First-principles data

compound	space group	functional	result
Ni3P-type GeTa$_{3}$	-	r2SCAN meta-GGA	rms Fermi velocity 1.76 10⁵ m/s
In$_{2}$LaMg$_{2}$Ni	Cmcm, #63	r2SCAN meta-GGA	rms Fermi velocity 4.82 10⁵ m/s; maximum-to-minimum plasma frequency ratio 1.66
HfBe12	I4/mmm	r2SCAN meta-GGA	rms Fermi velocity 7.37 10⁵ m/s; maximum-to-minimum plasma frequency ratio 1.46
TaSeS	P3m1	r2SCAN meta-GGA	rms Fermi velocity 5.58 10⁵ m/s; mean in-plane plasma energy ħω_p from r²SCAN 5.40 eV
Bi$_{2}$CsRh$_{2}$	I4/mmm, #139	r2SCAN meta-GGA	rms Fermi velocity 5.68 10⁵ m/s; ratio of the second-smallest to the smallest plasma frequency 1.8
Lu$_{2}$Si$_{3}$Y$_{3}$	P6$_{3}$/mcm, #193	r2SCAN meta-GGA	rms Fermi velocity 2.66 10⁵ m/s
AlC$_{2}$Ta$_{3}$ MAX phase	-	r2SCAN meta-GGA	rms Fermi velocity 4.83 10⁵ m/s
Pt$_{4}$Y$_{5}$	P4$_{1}$2$_{1}$2, #92	r2SCAN meta-GGA	rms Fermi velocity 1.76 10⁵ m/s
Ti3Sn	Cmcm	r2SCAN meta-GGA	rms Fermi velocity 1.83 10⁵ m/s
Ge$_{2}$MgY$_{2}$	P4/mbm, #127	r2SCAN meta-GGA	rms Fermi velocity 4.98 10⁵ m/s
Bi2Te3-type In$_{2}$Te$_{3}$	-	r2SCAN meta-GGA	rms Fermi velocity 6.64 10⁵ m/s; mean in-plane plasma energy ħω_p from r²SCAN 2.46 eV